Calculated properties

Crystal	Space group	Case	Theory	Result	experiment
Cu<sub>2</sub>Ag<sub>2</sub>Co<sub>3</sub>	I4mm, #107	-	PBEsol+DMFT	electronic heat capacity coefficient γ 152.18 mJ/(mol K²)	-
GaCr<sub>3</sub>	Pm-3n, #223	-	r2SCAN	isochoric heat capacity (50 K) 19.2 J/(mol K); isochoric heat capacity (100 K) 57.6 J/(mol K); isochoric heat capacity (200 K) 85.6 J/(mol K); isochoric heat capacity (298 K) 93.2 J/(mol K); isochoric heat capacity (600 K) 98.0 J/(mol K); isochoric heat capacity (1000 K) 99.2 J/(mol K)	-
Ti2Ni3Cu3	R32	-	r2SCAN	energy above hull 34 meV/atom; cohesive energy 4.63 eV/atom; states at Fermi level 0.47 per eV per atom; unenhanced Sommerfeld coefficient 8.88 mJ/(mol K²); density 7.88 g/cm³	-
Cr<sub>10</sub>WRe	C2/m, #12	-	PBEsol+DMFT	electronic heat capacity coefficient γ 26.48 mJ/(mol K²)	-
Ga<sub>2</sub>Ni<sub>4</sub>Y<sub>2</sub>Sr	C2/m, #12	-	r2SCAN	energy above hull 39 meV/atom; cohesive energy 4.28 eV/atom; states at Fermi level 0.61 per eV per atom; unenhanced Sommerfeld coefficient 12.87 mJ/(mol K²); density 6.36 g/cm³	-
Mn<sub>6</sub>CaP<sub>4</sub>	P-6m2, #187	-	r2SCAN	energy above hull 84 meV/atom; cohesive energy 3.85 eV/atom; states at Fermi level 0.52 per eV per atom; unenhanced Sommerfeld coefficient 13.4 mJ/(mol K²); density 5.09 g/cm³	-
BiPd<sub>5</sub>Mg<sub>2</sub>	Pbam, #55	-	r2SCAN	energy above hull 0.0 meV/atom; cohesive energy 3.80 eV/atom; states at Fermi level 0.39 per eV per atom; unenhanced Sommerfeld coefficient 7.36 mJ/(mol K²); density 9.93 g/cm³; formation energy with spin-orbit coupling -0.501 eV/atom	-
silicon disulfide (SiS2)	Cc, #9	-	PET-OMAD-S (machine-learned potential)	lowest optical phonon at the zone centre (negative if imaginary) 56.40 cm⁻¹; mean linear thermal expansion coefficient at 300 K 13.80 10⁻⁶/K; mean Grüneisen parameter at 300 K 0.694; heat capacity at constant pressure at 300 K 62.25 J/(mol K); entropy at 298.15 K 74.52 J/(mol K)	SiS2 (Ibam): heat capacity 77.5 J/(mol K) (298 K), standard entropy 80.3 J/(mol K) (298 K)
Ni<sub>2</sub>CoLa<sub>4</sub>	C2/m, #12	-	r2SCAN	energy above hull 83 meV/atom; cohesive energy 4.35 eV/atom; states at Fermi level 0.68 per eV per atom; unenhanced Sommerfeld coefficient 11.13 mJ/(mol K²); density 6.68 g/cm³	-
Co3NiAl3	R3m	(11-20) surface, 4.0 Å film	PBEsol+DMFT	electronic heat capacity coefficient γ 171.99 mJ/(mol K²)	-
Al<sub>3</sub>Er<sub>2</sub>N<sub>5</sub>	Pmn2<sub>1</sub>, #31	-	PET-OMat, harmonic, on a structure that the potential relaxed and DFT didn't	ratio of the lowest phonon gap's upper edge to its lower (1 if there is no gap) by a learned potential 1; zero-point energy by a learned potential 75.8 meV per atom; vibrational entropy at 298 K by a learned potential 164 J/(mol K)	-
Zn<sub>8</sub>Au<sub>2</sub>Ir	Immm, #71	-	r2SCAN	energy above hull 5 meV/atom; cohesive energy 2.56 eV/atom; states at Fermi level 0.26 per eV per atom; unenhanced Sommerfeld coefficient 6.7 mJ/(mol K²); density 11.05 g/cm³; formation energy with spin-orbit coupling -0.220 eV/atom	-